With r2SCAN, we obtain for Co6NiRh (space group Amm2) a magnetisation of 1.71 T and a spin polarisation at Fermi level of -65 %.

Calculations on FeCoGeSi (space group P21) with r2SCAN yield a magnetisation of 0.34 T and a spin polarisation at Fermi level of 5 %.

Calculations on Cs3Co2Br8 (space group R-3m) with r2SCAN+U+rVV10 yield a magnetisation of 0.13 T and a spin polarisation at Fermi level of 86 %.

Calculations on Pu2MnSi2 (space group C2/m) with r2SCAN yield a magnetisation of 0.86 T and a spin polarisation at Fermi level of 59 %.

With r2SCAN, we obtain for AuCu3-type PuPt3 a magnetisation of 0.72 T and a spin polarisation at Fermi level of 91 %.

Calculations on Am2Ti2O5S2 (space group I4/mmm) with r2SCAN yield a magnetisation of 0.83 T and a spin polarisation at Fermi level of 100 %.

With r2SCAN+U, we obtain for GdNiB5O10 (space group P21/c) a magnetisation of 0.38 T.

Calculations on Fe6NiIr (space group P4/mmm) with r2SCAN yield a magnetisation of 2.24 T and a spin polarisation at Fermi level of -31 %.

Calculations on Ba2FeTiO6 (space group Fm-3m) with r2SCAN+U yield a magnetisation of 0.37 T.

Calculations on YMoO3 (space group Pnma) with r2SCAN+U yield a magnetisation of 0.00 T and a lead of parallel spins over the best other order of -59 meV per magnetic atom.

With r2SCAN+U, we obtain for Ba2NpO2(PO4)2 (space group C2/m) a magnetisation of 0.050 T.

With r2SCAN, we obtain for V4Ru4Pt5 (space group I4/m) a magnetisation of 0.18 T and a spin polarisation at Fermi level of 10 %.

With r2SCAN, we obtain for Cs4La3PuO8 (space group R-3m) a magnetisation of 0.17 T.

With r2SCAN+U, we obtain for LiAmVF6 (space group P-31c) a magnetisation of 0.87 T and a spin polarisation at Fermi level of 100 %.

Calculations on Tl2MnPa2S6 (space group C2/m) with r2SCAN+rVV10 yield a magnetisation of 0.12 T.

Calculations on CrZn5 (space group P-62m) with r2SCAN yield a magnetisation of 0.57 T and a spin polarisation at Fermi level of -4 %.

With r2SCAN+rVV10, we obtain for K3CrPu2Te6 (space group C2/m) a magnetisation of 0.37 T.

Calculations on NbFe4P2 (space group P42/mnm) with r2SCAN yield a magnetisation of 1.21 T and a spin polarisation at Fermi level of -39 %.

With r2SCAN, we obtain for Ag3Se2 (space group P-421m) a magnetisation of 0.050 T and a spin polarisation at Fermi level of -18 %.

With r2SCAN+U, we obtain for AgCrF4 (space group Cmmm) a magnetisation of 0.41 T.

With r2SCAN, we obtain for Sc3C2Sb (space group P63/mmc) a magnetisation of 0.019 T and a spin polarisation at Fermi level of -40 %.

Calculations on RhPt5Zn4 (space group P4/mmm) with r2SCAN yield a magnetisation of 0.14 T and a spin polarisation at Fermi level of -15 %.

Calculations on Bi2CuTiS5 (space group Cmc21) with r2SCAN+rVV10 yield a magnetisation of 0.027 T and a spin polarisation at Fermi level of 44 %.

Calculations on Cu2CrCl6 (space group P-1) with r2SCAN+U+rVV10 yield a magnetisation of 0.13 T and a spin polarisation at Fermi level of 100 %.

Calculations on Tl3InNp2Se6 (space group C2/m) with r2SCAN+rVV10 yield a magnetisation of 0.27 T and a spin polarisation at Fermi level of 100 %.

Calculations on VO2 (vanadium(IV) oxide) (space group C2/m) with r2SCAN+U yield a magnetisation of 0.34 T.

With r2SCAN, we obtain for NbRh2Pt6 (space group C2/m) a magnetisation of 0.088 T and a spin polarisation at Fermi level of -2 %.

Calculations on V2CrRh (space group P4/mmm) with r2SCAN yield a magnetisation of 0.23 T and a spin polarisation at Fermi level of 79 %.

With r2SCAN+rVV10, we obtain for CsYVS4 (space group P21/m) a magnetisation of 0.061 T.

Calculations on Sc6Sn2Ge (space group P-62m) with r2SCAN yield a magnetisation of 0.34 T and a spin polarisation at Fermi level of 49 %.

With r2SCAN+U, we obtain for SrCrF4 (space group C2/c) a magnetisation of 0.53 T.

Calculations on La4RhCu3 (space group Pmm2) with r2SCAN yield a magnetisation of 0.026 T and a spin polarisation at Fermi level of -5 %.